r²SCAN+rVV10 predicts that Na2Ti2As2O in I4/mmm has a conventional cell volume (14 atoms) of 248.6 Å³.
WC predicts that NaRhAs in P213 has a conventional cell volume (12 atoms) of 266.1 Å³.
CHGNet 0.3.0+D3(BJ) (machine-learned potential) gives 2H-ScCuO2 in P63/mmc a conventional cell volume of 101.2 Å³ and a number of formula units Z of 2.
HSE predicts that HfCuRhIn in F-43m has a conventional cell volume (Z = 4) of 265.8 Å³.
r²SCAN+rVV10 predicts that C5Cl8F4N2O in C2/c has a conventional cell volume of 1360 Å³ and a number of atoms in the cell of 80.
r²SCAN predicts that Nb22Cd5C22 in I4/mmm has a conventional cell volume (98 atoms) of 1213 Å³.
r²SCAN predicts that CuZr2S4 in Fd-3m has a conventional cell volume (56 atoms) of 1126 Å³.
GGA-PBEsol gives Sr2HfTiO6 in I4/m a conventional cell volume of 252.2 Å³ and a number of formula units Z of 2.
r²SCAN+rVV10 gives ZnNbVO6 in Cm a conventional cell volume (Z = 2) of 206.1 Å³.
r²SCAN predicts that RhO(OH) in Pmn21 has a conventional cell volume (Z = 4) of 131.4 Å³ and a volume per atom of 8.210 Å³.
BEEF-vdW predicts that Mg2In2O3Te2 in P-3m1 has a conventional cell volume of 175.9 Å³, a number of formula units Z of 1 and a volume per atom of 19.55 Å³.
GGA-PBEsol gives Ba4Pt in Pm-3m a conventional cell volume of 241.9 Å³ and a number of atoms in the cell of 5.
r²SCAN+U predicts that Na2NiCl2F2 in C2/m has a conventional cell volume (14 atoms) of 235.5 Å³.
GGA-PBEsol predicts that Co6SiGe in Fm-3m has a conventional cell volume of 334.2 Å³ and a number of atoms in the cell of 32.
r²SCAN gives W8ReAl2Si6 in I4mm a conventional cell volume (34 atoms) of 485.5 Å³.
GFN1-xTB (tight binding) predicts that ordered Sn0.125Ge0.125Si0.75 in Cm has a conventional cell volume of 372.7 Å³ and a number of atoms in the cell of 16.
MACE-MPA-0 (machine-learned potential) gives Sr4Au4Bi3Sb in P-43m a conventional cell volume of 367.7 Å³ and a number of atoms in the cell of 12.
r²SCAN predicts that Sc2YSe in R3m has a conventional cell volume (hexagonal axes, 12 atoms) of 307.1 Å³.
r²SCAN predicts that CaFe2PN4 in I-42m has a conventional cell volume (Z = 2) of 174.6 Å³ and a volume per atom of 10.91 Å³.
GGA-PBE predicts that GaAl3O6 in Cm has a conventional cell volume of 199.2 Å³ and a number of formula units Z of 2.
GGA-PBE predicts that Si6CSn5 in Cm has a conventional cell volume of 535.8 Å³ and a number of formula units Z of 2.
Stillinger-Weber (force field) gives CdZn2S2Se in R3m a conventional cell volume (hexagonal axes, Z = 3) of 400.3 Å³ and a volume per atom of 22.24 Å³.
PET-MAD-S 1.6 (machine-learned potential) gives Au3PSe4 in Pmn21 a conventional cell volume (16 atoms) of 389.8 Å³.
GGA-PBE predicts that C in R-3 has a conventional cell volume (hexagonal axes) of 135.1 Å³ and a number of atoms in the cell of 24.